According to r²SCAN with spin–orbit coupling, holes in HfZr2Ni3PdAs4 (Pm) (remark: The undoped crystal's own electrons and holes change the coefficient by 10 μV/K or more up to 10²¹ per cm³ at 300 K, up to 10²¹ at 600 K and up to 10²¹ at 900 K, and the second set's often at heavier doping and lower temperature too. Those values, of which some even have their sign reversed, hang on the overlap, and on giving electrons and holes the same relaxation time. r2SCAN can close a real gap. HSE06 gives these bands no gap) has an absolute Seebeck coefficient S(T = 600 K) at doping level N = 1e+18 cm⁻³ of -9 μV/K, an absolute Seebeck coefficient S(T = 600 K) at doping level N = 1e+19 cm⁻³ of -9 μV/K, an absolute Seebeck coefficient S(T = 600 K) at doping level N = 1e+20 cm⁻³ of -6 μV/K and an absolute Seebeck coefficient S(T = 600 K) at doping level N = 1e+21 cm⁻³ of 17 μV/K. At the HSE06 with spin–orbit coupling level, n-type carriers in CdCON2H4Cl2 (P-1) shows a (PF/τ)_max (300 K) of 3.2 ×10¹⁰ W/(m K² s), a (PF/τ)_max (600 K) of 8.4 ×10¹⁰ W/(m K² s) and a (PF/τ)_max (900 K) of 14 ×10¹⁰ W/(m K² s). According to rev-vdW-DF2, AsS2 (P-3m1) has a density of states within about 0.2 eV of the Fermi energy of 0.474 states/eV per atom, an average band velocity magnitude at EF of 4.730 10⁵ m/s and an energy per atom referenced to the C2/m structure of 85.17 meV per atom. At the Boltzmann equation in r²SCAN level, Cd3BeTe4 (P-43m) shows a relative coherence contribution to the lattice thermal conductivity at room temperature (BTE, r2SCAN) of 1.98 %, a max/min LTC anisotropy at room temperature (DFT-r2SCAN + BTE) of 1.00, a lattice thermal conductivity along the least conductive direction at room temperature (BTE, r2SCAN) of 4.71 W m⁻¹ K⁻¹, a mean ratio of phonon line width to phonon frequency at room temperature (DFT-BTE, r2SCAN) of 1.18 % and a r2SCAN direction-averaged lattice thermal conductivity κL at room temperature of 4.7 W m⁻¹ K⁻¹.